{"formula": "β-tellurium(IV) oxide", "sg": "Pbca, orthorhombic", "xc": "rev-vdW-DF2", "volume of the conventional unit cell [Å³]": 363.7, "number of formula units Z": 8}
{"formula": "cubic scandium monotelluride (ScTe)", "sg": "Fm-3m, cubic", "xc": "r2SCAN+rVV10", "volume of the conventional unit cell (8 atoms) [Å³]": 201.2}